Simulation summary

Compound; Space group; Case; Theory; Result; expt.
Hf5Ir3; P63/mcm; Zr substituting for Hf (8-fold site), 1 in 20; r2SCAN; "a-axis lattice constant 7.946 angstrom; lattice constant c 5.505 angstrom; ⟨d_NN⟩ (dopant site, 8-fold coordination) 2.791 angstrom; ΔV_atom/V_atom 0.087 %"; -
ilmenite-type TiZnO3; -; +1.5% uniaxial strain parallel to [0001]; r2SCAN; "a-axis lattice constant 5.055 angstrom; lattice constant c 14.08 angstrom; crystal density 5.156 g/cm^3; average distance from each atom to its closest neighbor 1.901 angstrom; min. Ti–1NN distance 1.869 angstrom; longest Ti–X distance (X = first-shell neighbor) 2.093 angstrom"; "unstrained TiZnO3 (R-3): density 5.12 g/cm³ (298 K); unstrained TiZnO3 (ilmenite, R-3): a = 5.08, c = 13.933 Å"
orthorhombic GaAlHf6N2; Amm2; +1.6% uniaxial strain parallel to [001]; r2SCAN; "a-axis lattice constant 8.718 angstrom; b 3.301 angstrom; lattice constant c 11.46 angstrom; crystal density 12.03 g/cm^3; average distance from each atom to its closest neighbor 2.354 angstrom; min. Hf–1NN distance 2.235 angstrom"; -
rhombohedral FeSc2BaO6; R-3; -; PBEsol; "a-axis lattice constant 5.695 angstrom; lattice constant c 13.90 angstrom; crystal density 4.838 g/cm^3; average distance from each atom to its closest neighbor 1.998 angstrom; min. O–1NN distance 1.885 angstrom; longest O–X distance (X = first-shell neighbor) 2.191 angstrom"; -
Hf5Te4; I4/m; Ba substituting for Hf (12-fold site), 1 in 15; r2SCAN; "a-axis lattice constant 10.93 angstrom; lattice constant c 3.731 angstrom; ⟨d_NN⟩ (dopant site, 12-fold coordination) 3.236 angstrom; ΔV_atom/V_atom 2.330 %"; -
orthorhombic SnSi7; Pmm2; under an applied pressure of 1.5 GPa; r2SCAN; "a-axis lattice constant 3.915 angstrom; b 7.849 angstrom; lattice constant c 5.548 angstrom; crystal density 3.071 g/cm^3; average distance from each atom to its closest neighbor 2.368 angstrom; min. Sn–1NN distance 2.526 angstrom"; -
Rb2MgIBr3; Immm; -; HSE06; "a-axis lattice constant 5.403 angstrom; b 5.788 angstrom; lattice constant c 17.08 angstrom; crystal density 3.494 g/cm^3; average distance from each atom to its closest neighbor 2.912 angstrom; min. I–1NN distance 2.894 angstrom"; -
rhombohedral Bi2S3; R-3c; -; PBEsol; "a-axis lattice constant 7.122 angstrom; lattice constant c 18.56 angstrom; crystal density 6.283 g/cm^3; average distance from each atom to its closest neighbor 2.786 angstrom"; Bi2S3 (bismuthinite, Pnma): density 6.78 g/cm³
monoclinic MoNb3W4; Cm; -; r2SCAN; "a-axis lattice constant 5.551 angstrom; b 9.059 angstrom; lattice constant c 5.571 angstrom; crystal density 13.96 g/cm^3; average distance from each atom to its closest neighbor 2.756 angstrom; ∠(a, c) of the conventional cell 109.5 degrees"; -
Sc3VO4Br4; Fmm2; -; r²SCAN+D3(BJ); "a-axis lattice constant 7.038 angstrom; b 7.774 angstrom; lattice constant c 17.21 angstrom; crystal density 4.018 g/cm^3; average distance from each atom to its closest neighbor 2.217 angstrom; min. V–1NN distance 1.986 angstrom"; -
monoclinic Zn5MgSSe5; Cm; Sb dopant on a Zn site (SbZn) (site 1 of 5), 1 of 15 replaced; r2SCAN; "a-axis lattice constant 17.57 angstrom; b 4.016 angstrom; lattice constant c 8.153 angstrom; ⟨d_NN⟩ (dopant site, 4-fold coordination) 2.866 angstrom; ΔV_atom/V_atom 2.495 %"; -
Ti3O5(OH)2; C2/m; -; LDA; "a-axis lattice constant 15.496 angstrom; b 3.703 angstrom; lattice constant c 9.267 angstrom; crystallographic angle β 98.55 degrees"; -